First-principles data

* B3GaN2P2 [P3m1, #156]: GFN1-xTB (tight binding) volume of the conventional unit cell (8 atoms) 97.90 Å³
* In5Mg3Pt4 [P-43m, #215]: r2SCAN+rVV10 volume of the conventional unit cell 252.2 Å³, number of formula units Z 1
* In4PSi [P-3m1, #164]: PBEsol volume of the conventional unit cell (Z = 2) 281.6 Å³
* PbSi3Sn6 [Cm, #8]: PBEsol volume of the conventional unit cell (Z = 2) 606.2 Å³
* B3GaP2Sb2 [Amm2, #38]: r2SCAN volume of the conventional unit cell (16 atoms) 269.1 Å³
* NiAs-type AlAs: PBEsol volume of the conventional unit cell (4 atoms) 72.26 Å³
* ILiO6Pb [P312, #149]: r2SCAN+rVV10 volume of the conventional unit cell 115.2 Å³, number of atoms in the cell 9
* CaFe2I8 [C2/m, #12]: r2SCAN+U+rVV10 volume of the conventional unit cell (Z = 2) 896.7 Å³
* KCoO2 [P63/mmc]: PBEsol volume of the conventional unit cell (8 atoms) 86.75 Å³
* InGaB2Sb4 [Amm2]: PBEsol volume of the conventional unit cell 385.6 Å³, number of atoms in the cell 16
* CuRh2 [P-3m1, #164]: r2SCAN volume of the conventional unit cell (3 atoms) 39.42 Å³
* ordered K1.5Na0.5S2O5 [Pm, #6]: PBEsol volume of the conventional unit cell (18 atoms) 298.1 Å³
* Ca3GeP [Pm-3m]: PW91 volume of the conventional unit cell 155.5 Å³, number of atoms in the cell 5
* Fe5Mn3 [Cmmm]: PBE (remark: doubtful) volume of the conventional unit cell 181.8 Å³, number of formula units Z 2, volume per atom 11.36 Å³
* AlLaNbO6Pb [I-4m2, #119]: MACE-MPA-0 (machine-learned potential) volume of the conventional unit cell (20 atoms) 248.8 Å³, volume per atom 12.44 Å³
* Mn2Sb3 [R-3c, #167]: r2SCAN volume of the conventional unit cell (hexagonal axes) 701.4 Å³, number of formula units Z 6
* Au3Se4V [P-43m, #215]: r2SCAN+rVV10 volume of the conventional unit cell 210.9 Å³, number of atoms in the cell 8
* Th2MnN3 [C2/m]: r2SCAN volume of the conventional unit cell (Z = 2) 173.8 Å³
* Al4AsN2P [Cm, #8]: PBEsol volume of the conventional unit cell 245.9 Å³, number of formula units Z 2
* ordered CoAs0.5P2.5 [C2/m, #12]: r2SCAN volume of the conventional unit cell (32 atoms) 470.7 Å³
* InNa5O4 [Cc, #9]: r2SCAN volume of the conventional unit cell (40 atoms) 599.2 Å³
* BiC9Co3O9 [P63mc, #186]: r2SCAN+rVV10 volume of the conventional unit cell (Z = 2) 700.0 Å³
* N2TiV [R-3m, #166]: r2SCAN volume of the conventional unit cell (hexagonal axes, Z = 3) 111.4 Å³, volume per atom 9.280 Å³
* AlGa3O6 [R-3, #148]: r2SCAN volume of the conventional unit cell (hexagonal axes) 561.0 Å³, number of formula units Z 6, volume per atom 9.350 Å³